Calculated properties

Compound & Symmetry & System & Theory & Remark & Result \\
\hline
Rb$_3$PaSn$_2$S$_6$ & #12 & - & r2SCAN+rVV10 & - & formation energy -1.33 eV per atom \\
ordered NaBr$_{0.2}$Cl$_{0.8}$ & #166 & - & DFT (r2SCAN) & - & per-atom electron population of the occupied Br(4p) states 5.7; occupied Br 4p band center relative to the valence band maximum -0.95 eV; per-atom electron population of the occupied Cl(3p) states 5.8; occupied Cl 3p band center relative to the valence band maximum -1.64 eV \\
SrLaFeSnO6 & Pc & - & r2SCAN+U & - & hull distance 24 meV per atom; theoretical density 6.45 g/cc; formation energy per atom including spin-orbit coupling -2.683 eV per atom \\
IrAlS & Pmn21 & - & DFT (PBEsol) & - & average electron effective mass 0.61 m0 \\
zinc-blende GaN & - & at 600 K & DFT (r2SCAN) & - & 100 × F$_{cubic}$/F$_{harmonic}$ at classical thermal displacements 21; four-phonon share of heat-carrying phonon scattering in per cent 18; tunnelling contribution as a percentage of thermal conductivity 1 \\
Zn$_2$Ge$_2$AsP$_3$ & #5 & Ge antisite on the Zn site & r2SCAN with HSE06 band edges & - & E$_{ZPL}$ (hole capture, initial charge +1) 1.01 eV; Franck–Condon relaxation energy on hole trapping by the +1 charge state 0.27 eV; mean phonon energy ħω for hole capture at q = +1 31 meV; lower-bound estimate of the Huang–Rhys parameter S for hole trapping in charge state +1 8.6; classical activation energy for non-radiative capture of a hole by the defect with charge +1 0.51 eV; luminescence peak if a centre of charge +1 captures a hole radiatively 0.74 eV \\
BaNiSbH$_2$ & #194 & - & DFT (r2SCAN) & - & ⟨ε$_2$^inter⟩ (800–2500 nm) 14 \\
BaSi$_7$P$_{10}$ & #1 & P interstitial & hybrid DFT (HSE06) & further charges may be stable & (1+/3+) level relative to the valence band maximum 0.67 eV; (1+/3+) level's depth below the conduction band minimum 0.71 eV; (0/1+) level relative to the valence band maximum 1.35 eV; (0/1+) level's depth below the conduction band minimum 0.03 eV \\
MnCoHfSi$_2$ & #119 & - & DFT (LDA) & - & K$_0$ 210 GPa \\
Ag$_2$Te$_3$Se$_4$ & #15 & - & r2SCAN+rVV10 & - & V$_{zz}$ at the Ag nucleus -2.27 ×10²¹ V/m²; silver electric field gradient (EFG) asymmetry parameter 0.53 \\
LiHoS$_2$ & #166 & free holes & hybrid DFT (HSE06) & - & maximum PF/τ at 300 K 10 ×10¹⁰ W/(m K² s); maximum PF/τ at 600 K 33 ×10¹⁰ W/(m K² s); maximum PF/τ at 900 K 60 ×10¹⁰ W/(m K² s) \\
CuAl2-type Cr$_2$B & - & - & SevenNet-0 (machine-learned potential) & - & formation energy -0.49 eV per atom \\
TiGeSi & #22 & - & SevenNet-l3i5 (machine-learned potential) & - & formation energy -0.49 eV per atom \\
Cd$_3$HgZn$_3$S$_7$ & #160 & neutral F interstitial defect, 42-atom cell & hybrid DFT (HSE06) & doubtful: a missing or small moment may come from starting with too little spin, or none & computed largest spacing between adjacent energy levels near the Fermi level 1.839 eV; computed electronic gap between occupied and empty levels 0.000 eV \\
ZrRuFeGe & #216 & - & RPA@r2SCAN & - & formation energy -0.44 eV per atom \\
NbV2 & Fd-3m & W substituting for Nb, 1 in 8 & DFT (PBEsol) & - & substitution energy -0.14 eV \\